Simulation summary

formula	space group	theory	first-neighbor distance r(Pd–Au) [angstrom]	first-neighbor distance r(Pd–Bi) [angstrom]
Pd2AuBi4	R-3m	r²SCAN+rVV10	2.77	2.81